Simulation summary

* Cs2Rb2ZnBi2 in R-3m: r2SCAN+rVV10 field gradient Vzz (Bi) 26.3 ×10²¹ V/m², field gradient's asymmetry (Bi) 0.00, quadrupole coupling size (Bi) 268 MHz, highest NQR line (Bi) 44.7 MHz
* InNb3O9 in P21: r²SCAN electron effective mass 1.20 electron masses
* Ag2CdPbTe4 in I-42m: r²SCAN volume 35 Å³ per atom
* Nb3As in P42/n, (130) surface: r²SCAN work function 3.7 eV